First-principles data

* ScRhPd2H2 in I-4m2: r2SCAN total spin moment 0.00 μB per formula unit
* Mg4CdTe5 in P3m1: r2SCAN+rVV10 total spin moment 0.00 μB per formula unit